Computed values

With r2SCAN+rVV10, we obtain for As3 In1 Pd3 in #194 a net magnetic moment of 0.00 μB/atom. Calculations on P2 S6 Tl2 in #71 with DFT-r2SCAN yield a strongest infrared line of 532 cm-1, a strongest infrared line's intensity of 1270 km/mol, a total infrared intensity of 3162 km/mol and a highest polar longitudinal frequency of 669 cm-1. Calculations on the (110) surface of CdBeO2 in I-42d (ending in O over CdBe, from the bulk band edges) with DFT-r2SCAN yield a surface electron affinity of 4.25 eV. Calculations on a Zr(0001) contact to ML MoSSe (S side down) with r2SCAN+rVV10 (remark: the sheet didn't stay whole) yield a unrelaxed work of separation of 3.26 J/m², a spacing of 1.75 Å, a work function of the contact of 4.38 eV and a change of vacuum level on adding the sheet of -0.130 eV. Calculations on Ti9In3O2 in C2 with DFT-r2SCAN yield a formation energy of -0.97 eV/atom. Calculations on SrCaSn6 in P4/mmm with DFT-r2SCAN yield a quadrupole coupling size (Ca) of 0.286 MHz and a highest NQR line (Ca) of 0.061 MHz. With HSE06 with spin–orbit coupling, we obtain for conduction electrons in Rh1 Sb1 Se1 in #198 a highest power factor over relaxation time (300 K) of 19 ×10¹⁰ W/(m K² s), a highest power factor over relaxation time (600 K) of 56 ×10¹⁰ W/(m K² s) and a highest power factor over relaxation time (900 K) of 89 ×10¹⁰ W/(m K² s). Calculations on Ca2 P1 Sn1 in #63 with r2SCAN+rVV10 yield an elastic constant (C11) of 64.6 GPa, an elastic constant (C12) of 27.2 GPa, an elastic constant (C13) of 19.5 GPa, an elastic constant (C22) of 63.6 GPa, an elastic constant (C23) of 20.9 GPa and an elastic constant (C33) of 100 GPa. Calculations on Se on the Cd site (Se<sub>Cd</sub>) in ordered CdTe<sub>0.75</sub>Se<sub>0.25</sub> in #215 (at the allowed chemical potentials that minimize its formation energy) with r2SCAN+rVV10 with HSE06 band edges yield a formation energy with Fermi level at valence band top (charge +2) of 1.59 eV, a formation energy with Fermi level at valence band top (charge +1) of 1.57 eV, a formation energy with Fermi level at valence band top (charge 0) of 1.76 eV, a formation energy with Fermi level at valence band top (charge -1) of 3.27 eV and a formation energy with Fermi level at valence band top (charge -2) of 4.47 eV. With DFT-r2SCAN, we obtain for Bi1 Se1 Y2 in #194 a net magnetic moment of 0.00 μB/atom. Calculations on As1 K1 Sn1 in #186 (+2% (10-10) biaxial strain, out-of-plane dimension fixed) with PET-MAD-S 1.6 (machine-learned potential) yield an energy relative to the unstrained cell of 4.990 meV/atom and a mean in-plane stress, positive in tension of 1.192 GPa. With full matrix elements in PBEsol, on HSE06's bands, we obtain for Ga2 Mg1 N4 Si1 in #121 an electron mobility from full matrix elements of 680 cm²/(V s). Calculations on ordered WGe<sub>0.25</sub>Si<sub>1.75</sub> in #25 with DFT-PBEsol yield a lowest optical phonon at the zone centre (negative if imaginary) of 128.6 cm⁻¹, an electron-phonon coupling constant λ of 0.099 and an electrons' mean free path at 300 K of 37.75 nm. Calculations on SrPbBr4 in P2/m with r2SCAN+rVV10 yield an electron mass (along b) of 0.35 m_e, an electron mass (at 4° from c) of 1.5 m_e and an electron mass (at 4° from the normal to the bc plane) of 12 m_e. Calculations on Co2 Cr1 Mo1 in #225 with DFT-r2SCAN yield a mean spins with what they induce (Cr) of 2.96 μB and a mean spins with what they induce (Co) of 1.49 μB. Calculations on In1 La3 Ni1 S7 in #173 with DFT-r2SCAN yield an electron mass (in the ab plane) of 9.8 m_e and an electron mass (along c) of 6.1 m_e. Calculations on Ni1 O8 V3 Zn2 in #5 with r2SCAN+U yield a quadrupole coupling size (Ni) of 4.54 MHz and a highest NQR line (Ni) of 2.28 MHz. Calculations on Cu1 Ir1 Ti2 in #225 with DFT-r2SCAN yield a plasma frequency of 3.61 eV, a rms Fermi velocity of 2.71 ×10⁵ m/s and a resistivity times mean free path of 11.2 ×10⁻¹⁶ Ω m². Calculations on sillenite Bi<sub>12</sub>GeO<sub>20</sub>(100)/CaFe2O4-type SrIn<sub>2</sub>O<sub>4</sub>(001) with r2SCAN+rVV10 with HSE06 band edges yield a valence offset (film less substrate) of 0.47 eV. With r2SCAN+rVV10, we obtain for As1 Eu2 I1 in #166 a states at the Fermi level per eV per atom of its element (Eu 5d) of 0.042, a states at the Fermi level per eV per atom of its element (Eu 4f) of 0.60, a states at the Fermi level per eV per atom of its element (As 4s) of 0.00, a states at the Fermi level per eV per atom of its element (As 4p) of 0.036 and a states at the Fermi level per eV per atom of its element (I 5p) of 0.013. With r2SCAN+rVV10, we obtain for CsHoZnTe3 in Cmcm (remark: 4f levels left out) an energy above hull of 0.0 meV/atom, a density of 5.86 g/cm³ and a formation energy with spin-orbit coupling of -1.291 eV/atom. Experiment gives it a density of 5.847 g/cm³ (orthorhombic, 153 K, calculated from X-ray cell). Calculations on ordered Sb<sub>2</sub>Se<sub>1.5</sub>S<sub>1.5</sub> in #11 with r2SCAN+rVV10 yield a hole mass (at 5° from the normal to the bc plane) of 0.86 m_e, a hole mass (along b) of 1.4 m_e and a hole mass (at 5° from c) of 1.6 m_e. With r2SCAN, for the best-conducting or the mean polarisation, we obtain for MoN in P63/mmc (remark: above a zero of ε1 at 2.66 eV that is too damped to count) an energy of the lowest plasmon for the best-conducting or the mean polarisation of 15.36 eV. Calculations on C<sub>10</sub>H<sub>8</sub>Br<sub>2</sub>CdCl<sub>2</sub>N<sub>2</sub> in #14 with r2SCAN+rVV10 yield an energy above hull of 297 meV/atom, a cohesive energy of 4.66 eV/atom and a density of 2.51 g/cm³.